First-principles data

Co-substituted Cu4Al (3 of 16 Cu sites) by r2SCAN (remark: it fails the test of stability) => relative volume change upon formation from the pure elements -0.678 %, heat of formation -0.0570 eV/atom, energy relative to competing phases 0.15 eV/atom
Bi-substituted Cu10Sn3 (1 of 6 Sn sites) by r2SCAN => relative volume change upon formation from the pure elements -9.01 %, heat of formation 0.0461 eV/atom, energy relative to competing phases 0.066 eV/atom
Sn-substituted Co2Al9 (9 of 18 Al sites) by r2SCAN (remark: it fails the test of stability) => relative volume change upon formation from the pure elements -6.96 %, heat of formation -0.0420 eV/atom, energy relative to competing phases 0.2120 eV/atom
AgAl with Zn on 4 of 10 Al sites by r2SCAN => relative volume change upon formation from the pure elements -0.204 %, heat of formation -0.00350 eV/atom, energy relative to competing phases 0.023 eV/atom
CoZn13 phase by r2SCAN => relative volume change upon formation from the pure elements -2.44 %, heat of formation -65.9 kJ/mol, energy relative to competing phases -22 kJ/mol
FeSn2 phase by r2SCAN => relative volume change upon formation from the pure elements -13.20 %, heat of formation 17.88 kJ/mol, energy relative to competing phases 17.88 kJ/mol, modulus of elasticity 125.000 GPa, B 75.5 GPa, shear modulus of elasticity 51.1 GPa
Cu6Sn5 with Ni on 4 of 12 Cu sites and Al on 5 of 10 Sn sites by r2SCAN (remark: it fails the test of stability) => relative volume change upon formation from the pure elements -2.69 %, heat of formation -0.192 eV/atom, energy relative to competing phases 0.11 eV/atom
Bi-substituted AgIn2 (2 of 16 In sites) by r2SCAN => relative volume change upon formation from the pure elements -4.65 %, heat of formation -0.0195 eV/atom, energy relative to competing phases 0.024 eV/atom
Zn-substituted Cu10Sn3 (2 of 6 Sn sites) by r2SCAN => relative volume change upon formation from the pure elements -6.08 %, heat of formation -0.0081 eV/atom, energy relative to competing phases 0.0246 eV/atom
Al-substituted Cu6Sn5 (5 of 10 Sn sites) by r2SCAN (remark: it fails the test of stability) => relative volume change upon formation from the pure elements -1.42 %, heat of formation -0.0852 eV/atom, energy relative to competing phases 0.088 eV/atom
Cu2Sb with Pd on 8 of 16 Cu sites by r2SCAN => relative volume change upon formation from the pure elements -11.51 %, heat of formation -0.2162 eV/atom, energy relative to competing phases 0.0746 eV/atom
Au5Sn by r2SCAN => relative volume change upon formation from the pure elements -4.27 %, heat of formation -16.14 kJ/mol, energy relative to competing phases 21.0 kJ/mol